Calculated properties

At the r2SCAN+rVV10 with HSE06 band edges level, a film of cubic RuS2 (100) on orthorhombic NaMgF3 (101) shows a valence-band edge of RuS2 above that of NaMgF3 of 3.80 eV and a conduction-band edge of RuS2 above that of NaMgF3 of -4.06 eV. At the r2SCAN+rVV10 with HSE06 band edges level, a film of orthorhombic Ag2SO4 (001) on trigonal SrMg2As2 (0001) shows a valence-band edge of Ag2SO4 above that of SrMg2As2 of -1.33 eV and a conduction-band edge of Ag2SO4 above that of SrMg2As2 of -0.02 eV. At the r2SCAN+rVV10 with HSE06 band edges level, a film of triclinic Mg2V2O7 (001) on hexagonal MoS2 (0001) shows a valence-band edge of Mg2V2O7 above that of MoS2 of -2.57 eV and a conduction-band edge of Mg2V2O7 above that of MoS2 of 0.21 eV. At the r2SCAN+rVV10 with HSE06 band edges level, C2/c LuNbO4(22-1) on R-3m Ca2PI(0001) shows a valence-band edge of LuNbO4 above that of Ca2PI of -2.87 eV and a conduction-band edge of LuNbO4 above that of Ca2PI of 0.01 eV. At the r2SCAN+rVV10 with HSE06 band edges level, a film of orthorhombic Au2O3 (110) on tetragonal BaSrTi2O6 (110) [perovskite (100)] shows a valence-band edge of Au2O3 above that of BaSrTi2O6 of 0.988 eV and a conduction-band edge of Au2O3 above that of BaSrTi2O6 of 0.183 eV. At the DFT-HSE06 level, a film of tetragonal CdSnP2 (110) on tetragonal InGaAs2 (100) [zincblende (110)] (remark: not checked against measurements) shows a valence-band edge of CdSnP2 above that of InGaAs2 of -0.44 eV and a conduction-band edge of CdSnP2 above that of InGaAs2 of 0.18 eV. According to r2SCAN+rVV10 with HSE06 band edges, a film of tetragonal GeO2 (110) on tetragonal Ba2HfS4 (110) has a valence-band edge of GeO2 above that of Ba2HfS4 of -2.71 eV and a conduction-band edge of GeO2 above that of Ba2HfS4 of -0.58 eV. At the r2SCAN+rVV10 with HSE06 band edges level, Pbca HfO2(010) on P-1 HfZrO4(001) [baddeleyite (001)] shows a valence-band edge of HfO2 above that of HfZrO4 of -0.50 eV and a conduction-band edge of HfO2 above that of HfZrO4 of 0.14 eV. According to r2SCAN+rVV10 with HSE06 band edges, a film of cubic Li2Te (111) on cubic GaAs (110), coincidence cell 2 has a valence-band edge of Li2Te above that of GaAs of -0.273 eV and a conduction-band edge of Li2Te above that of GaAs of 1.34 eV. According to r2SCAN+rVV10 with HSE06 band edges, a film of hexagonal ZnS (10-10) [4H polytype] on orthorhombic Ba3P4 (110) has a valence-band edge of ZnS above that of Ba3P4 of -1.85 eV and a conduction-band edge of ZnS above that of Ba3P4 of 0.523 eV. At the r2SCAN+rVV10 with HSE06 band edges level, a film of orthorhombic YF3 (101) on rhombohedral Ba2NF (01-12), coincidence cell 2 shows a valence-band edge of YF3 above that of Ba2NF of -6.83 eV and a conduction-band edge of YF3 above that of Ba2NF of 1.64 eV. According to r2SCAN+rVV10 with HSE06 band edges, a film of tetragonal Bi2O2Se (101) on orthorhombic AgCu2PS4 (010) has a valence-band edge of Bi2O2Se above that of AgCu2PS4 of 0.38 eV. According to r2SCAN+rVV10 with HSE06 band edges, a film of cubic PbS (100) on tetragonal AlInAs2 (001) [zincblende (100)] has a valence-band edge of PbS above that of AlInAs2 of 0.0874 eV. At the r2SCAN+rVV10 with HSE06 band edges level, a film of cubic ZnSe (100) on rhombohedral LiCoO2 (10-14) shows a valence-band edge of ZnSe above that of LiCoO2 of 1.29 eV and a conduction-band edge of ZnSe above that of LiCoO2 of -0.62 eV. According to r2SCAN+rVV10, a film of cubic InAs (110) on tetragonal CuGaTe2 (110) has a valence-band edge of InAs above that of CuGaTe2 of -0.47 eV. At the r2SCAN+rVV10 with HSE06 band edges level, a film of orthorhombic MgGeN2 (010) on monoclinic AlGa3N4 (010) [wurtzite (11-20)] shows a valence-band edge of MgGeN2 above that of AlGa3N4 of -0.49 eV and a conduction-band edge of MgGeN2 above that of AlGa3N4 of -0.05 eV. At the r2SCAN+rVV10 with HSE06 band edges level, a film of tetragonal BiOCl (001) on monoclinic Bi2In4S9 (001), coincidence cell 2 shows a valence-band edge of BiOCl above that of Bi2In4S9 of -2.06 eV and a conduction-band edge of BiOCl above that of Bi2In4S9 of -1.01 eV. At the r2SCAN+rVV10 with HSE06 band edges level, a film of rhombohedral B6P (0001) on hexagonal Sc2O2S (0001) shows a valence-band edge of B6P above that of Sc2O2S of 0.293 eV and a conduction-band edge of B6P above that of Sc2O2S of 0.253 eV. According to r2SCAN+rVV10 with HSE06 band edges, a film of tetragonal HgI2 (001) on hexagonal MoSe2 (0001) has a valence-band edge of HgI2 above that of MoSe2 of -0.851 eV and a conduction-band edge of HgI2 above that of MoSe2 of -0.483 eV. At the r2SCAN+rVV10 with HSE06 band edges level, a film of tetragonal ZnSiAs2 (110) on tetragonal AlInP2 (100) [zincblende (110)], coincidence cell 2 (remark: not checked against measurements) shows a valence-band edge of ZnSiAs2 above that of AlInP2 of 0.57 eV and a conduction-band edge of ZnSiAs2 above that of AlInP2 of 0.08 eV. According to r2SCAN+rVV10 with HSE06 band edges, P-4m2 InGaSb2(100) [zincblende (110)] on P21/c La2SiO5(010) has a valence-band edge of InGaSb2 above that of La2SiO5 of 3.69 eV and a conduction-band edge of InGaSb2 above that of La2SiO5 of -2.44 eV. At the r2SCAN+rVV10 with HSE06 band edges level, a film of cubic NiO (100) on rhombohedral CuAlO2 (01-12) shows a valence-band edge of NiO above that of CuAlO2 of -1.18 eV and a conduction-band edge of NiO above that of CuAlO2 of -0.05 eV. At the r2SCAN+rVV10 with HSE06 band edges level, a film of cubic GaP (100) on orthorhombic SrBi2Ta2O9 (100) shows a valence-band edge of GaP above that of SrBi2Ta2O9 of 2.16 eV and a conduction-band edge of GaP above that of SrBi2Ta2O9 of 0.63 eV. At the r2SCAN+rVV10 with HSE06 band edges level, a film of cubic K2SiF6 (110) on tetragonal BaSrTi2O6 (100) [perovskite (110)] shows a valence-band edge of K2SiF6 above that of BaSrTi2O6 of -3.26 eV and a conduction-band edge of K2SiF6 above that of BaSrTi2O6 of 3.63 eV.